Simulation summary

| Crystal | Symmetry | Functional | n-side electron DOS mass [m_0] | Calculated minimum direct gap minus fundamental gap [eV] |
|---|---|---|---|---|
| Mg4SiS6 | Cc | HSE06 with spin-orbit coupling | 0.38 | 0.00 |